DFT results

- LiO$_{20}$Pa$_{9}$ (P$\bar{1}$): DFT (r2SCAN) cell volume 402.0 Å³, number of atoms in the cell 30
- PdSe (palladium monoselenide) (R3m): DFT (PBEsol) cell volume (hexagonal axes, 18 atoms) 335.1 Å³
- CaAg2GeSi (I4mm): DFT (r2SCAN) cell volume (Z = 2) 196.9 Å³, volume per atom 19.69 Å³
- Ir (iridium): DFT (PBE) cell volume 58.05 Å³, number of atoms in the cell 4, volume per atom 14.51 Å³
- CInTi$_{2}$ (P6$_{3}$/mmc): DFT (PBE) cell volume (8 atoms) 121.7 Å³
- Fr$_{6}$Sb$_{3}$Sc (P2$_{1}$/m): r²SCAN+rVV10 cell volume 961.0 Å³, number of formula units Z 2
- molybdenum vanadium rhenium sulfide (Mo2VReS8) (Imm2): PET-OMat-S+D3(BJ) (machine-learned potential) cell volume (24 atoms) 412.2 Å³
- Ca2Zn3O5 (Immm): MACE-MPA-0 (machine-learned potential) cell volume (20 atoms) 245.6 Å³